DFT results

C16H12Cl4N2O2 [C2/c, No. 15] / r²SCAN+rVV10 / nearest-neighbour bond length d(H–N) 1.03 Å / nearest-neighbour bond length d(C–H) 1.08 Å / nearest-neighbour bond length d(C–O) 1.26 Å / smallest carbon–carbon separation d_min 1.37 Å / nearest-neighbour bond length d(C–Cl) 1.73 Å